Computed values

## tetragonal Sr2Mo2NO5 in #123
MACE-MPA-0 (machine-learned potential) results
cell volume: 134.2 Å³
number of formula units Z: 1

## tetragonal dihafnium nitride in #136
r2SCAN results
conventional cell volume: 92.16 Å³
number of atoms in the cell: 6

## rhombohedral Ca2Rh3Li in #166
PET-OMat-S (machine-learned potential) results
volume of the unit cell (hexagonal axes): 327.2 Å³
number of formula units Z: 3
volume per atom: 18.18 Å³

## Ta5NbRu4 in C2/m
r2SCAN results
unit cell volume: 321.4 Å³
number of formula units Z: 2

## monoclinic TaSiCl8 in #12
r2SCAN+rVV10 results
cell volume (Z = 4): 1064 Å³

## AlVTe2O8 in P21/c
rVV10 results
unit cell volume (48 atoms): 633.1 Å³

## C4H2Cl2N2 in P21/c
r2SCAN+rVV10 results
volume of the unit cell: 541.6 Å³
number of atoms in the cell: 40

## orthorhombic La3Pd4Hg4 in #71
OFR2 results
volume of the unit cell: 499.3 Å³
number of atoms in the cell: 22
volume per atom: 22.69 Å³